At the r²SCAN+rVV10 level, Ge(NH2)2 (space group Pbcn) shows a formation energy of -0.2 eV/atom. At the r²SCAN+rVV10 level, trigonal TiLi₂Br₆ (space group P3̄1m) shows a formation energy of -1.5 eV/atom. At the r²SCAN+rVV10 level, hexagonal Th₂GdSb₃ (space group P6₃/mmc) shows a formation energy of -1.1 eV/atom. At the rev-vdW-DF2 level, rhombohedral PbTeI₆ (space group R3) shows a formation energy of -0.3 eV/atom. At the PBEsol+SOC level, HfNb2TiSi8 (space group Amm2) (remark: doubtful: it includes the strain energy of another functional's geometry) shows a formation energy of -0.6 eV/atom. At the r2SCAN level, L12-ordered Au₃Cu shows a formation energy of 0.0 eV/atom. In the lab, Au3Cu (phase not stated) shows a formation enthalpy of -16.1 kJ/mol (298 K). According to SevenNet-0 (machine-learned potential), tetragonal GaInAg₂ (space group P4/mmm) (remark: doubtful: it relaxed to a cell whose proportions differ from the given one's by over 8%) has a formation energy of 0.0 eV/atom. At the r²SCAN+rVV10 level, rhombohedral HfNaSe₂ (space group R3̄m) shows a formation energy of -1.4 eV/atom. At the r²SCAN+rVV10 level, hexagonal KSe (space group P6̄2m) shows a formation energy of -1.1 eV/atom. According to PBEsol, cubic SnTa₃ (space group Pm3̄n) has a formation energy of -0.1 eV/atom. At the PBEsol level, CaZn (space group Cmcm) shows a formation energy of -0.2 eV/atom. According to r²SCAN+rVV10, monoclinic In₂Se₂S (space group Cm) has a formation energy of -0.7 eV/atom. According to r2SCAN, NbWCo6 (space group P-6m2) has a formation energy of 0.0 eV/atom. According to PBE, tetragonal Sn₂Mg₂Ba (space group P4/nmm) has a formation energy of -0.5 eV/atom. According to r2SCAN, InAl2N3 (space group P3m1) has a formation energy of -1.0 eV/atom. According to r2SCAN, cubic BiNaO₃ (space group Fd3̄m) has a formation energy of -1.2 eV/atom. According to r²SCAN+rVV10, CsC8P (space group P21/m) has a formation energy of 0.0 eV/atom. According to r2SCAN, monoclinic wolframite-type CuWO4 (space group P2/c) has a formation energy of -1.8 eV/atom. Experimentally, CuWO4 (P-1) has a formation enthalpy of -1105 kJ/mol (298 K). At the r2SCAN level, orthorhombic FeMg₃H₆ (space group Cmcm) shows a formation energy of -0.3 eV/atom. According to r2SCAN, rhombohedral GaCsH₃ (space group R3̄m) has a formation energy of -0.3 eV/atom. According to r2SCAN, rhombohedral OsCrBa₂O₆ (space group R3̄m) has a formation energy of -2.4 eV/atom. According to r2SCAN, orthorhombic AgLuSe₂ (space group P2₁2₁2₁) has a formation energy of -1.4 eV/atom. At the PBE level, tetragonal Al₆Ga₂Ba₃ (space group I4/mmm) shows a formation energy of -0.3 eV/atom. At the r²SCAN+D4 level, triclinic As₃SeS₅I (space group P1) shows a formation energy of -0.1 eV/atom. At the r²SCAN+rVV10 level, monoclinic SnGa₂Br₄ (space group C2/m) shows a formation energy of -0.6 eV/atom. According to r2SCAN, rhombohedral Nb₄K₂O₁₁ (space group R3c) has a formation energy of -2.8 eV/atom. According to r²SCAN+rVV10, NiAs-type BaO (space group P6₃/mmc) has a formation energy of -2.7 eV/atom. Experiment gives BaO (Fm-3m) a formation enthalpy of -558 kJ/mol (298 K). At the optB86b-vdW level, W2TcAsSe5 (space group Cm) shows a formation energy of -0.4 eV/atom. According to PBE, B2 MnZn (space group Pm-3m) has a formation energy of 0.1 eV/atom. At the r2SCAN level, CsPH2 (space group Imm2) shows a formation energy of -0.4 eV/atom. At the PBE level, orthorhombic Nd₂AgCsTe₄ (space group Cmcm) shows a formation energy of -1.2 eV/atom. According to BLYP, orthorhombic Hf₂PbCaO₆ (space group Pmm2) has a formation energy of -3.1 eV/atom.